Hf1 Ni1 Sc1 Si2 (space group #12) was studied in DFT-r2SCAN, where its L* equals 75, its color coordinate a* equals -1, its b* equals 6 and its colour coordinate C* (CIELAB) equals 6.